First-principles data

NaH (P6_3/mmc, hexagonal)
functional: DFT-r2SCAN
total spin moment: 0.00 μB/formula unit

NiF3 (R-3, rhombohedral)
functional: HISS
total spin moment: 1.0 μB/formula unit

LiAgFeBr5 (C2/c, monoclinic)
functional: r2SCAN+U+rVV10
total spin moment: 0.00 μB/formula unit

Tl2SrMnF6 (Pmmn, orthorhombic)
functional: r2SCAN+U
total spin moment: 5.0 μB/formula unit